compound, symmetry, system, method, remark, formation energy ΔE_f with the Fermi level at the center of the bandgap [eV]
ternary skutterudite Rh2Ge3Se3, -, "germanium vacancy (V_Ge), Wyckoff position 18f (0.01, 0.17, 0.84), at the chemical potential limit most favorable to the defect", r2SCAN with HSE06 band edges, further charges may be stable, 1.72
rhombohedral WBi6O12, R-3, "interstitial bismuth (Bi_i), at the allowed chemical potentials that minimize its formation energy", r2SCAN+rVV10 with HSE06 band edges, -, 2.88
cubic PrNaTe2, Fd-3m, "neodymium substituting for praseodymium (Nd_Pr), at the allowed chemical potentials that minimize its formation energy", r2SCAN+rVV10 with HSE06 band edges, -, 0.01
Hg2BeTe3, Cmc21, "Hg on Te's site, site 4a at 0 0.37 0.84, in the growth that favours it most", r2SCAN+rVV10 with HSE06 band edges, further charges may be stable, 1.61
tetragonal InMg2AgTe4, I-42m, "tellurium vacancy (V_Te), at the allowed chemical potentials that minimize its formation energy", r2SCAN+rVV10 with HSE06 band edges, -, 2.35
orthorhombic ZnCd2O3, Imm2, "indium substituting for cadmium (In_Cd), at the allowed chemical potentials that minimize its formation energy", r2SCAN with HSE06 band edges, "further charges may be stable; Its formation energy is below zero at every Fermi level, so either the crystal takes up this defect in bulk, or a competing phase that would limit it isn't listed", -1.38
wurtz-kesterite SnCdAg2S4, -, "aluminum substituting for tin (Al_Sn), at the allowed chemical potentials that minimize its formation energy", r2SCAN+rVV10 with HSE06 band edges, further charges may be stable, 0.42
laurionite-type PbOHI, -, "carbon substituting for oxygen (C_O), chemical potentials set by the host's decomposition products", r2SCAN with HSE06 band edges, -, 5.20
monoclinic Bi3LaTe6, P2_1/m, "nitrogen substituting for tellurium (N_Te), 2e position (0.97, 0.25, 0.11), grown under conditions most conducive to this defect", r2SCAN+rVV10 with HSE06 band edges, -, 2.28
monoclinic Ga2TeS2, Cc, "silicon substituting for gallium (Si_Ga), 4a site (0, 0.07, 0), most favorable growth conditions for the defect", r2SCAN+rVV10 with HSE06 band edges, further charges may be stable, 0.80
reidite (ZrSiO4), I4_1/a, "nitrogen substituting for oxygen (N_O), at the allowed chemical potentials that minimize its formation energy", r2SCAN with HSE06 band edges, further charges may be stable, 1.81
triclinic CuC3NH4I, P-1, "copper vacancy (V_Cu), chemical potentials set by the host's decomposition products", r2SCAN+rVV10 with HSE06 band edges, -, 0.59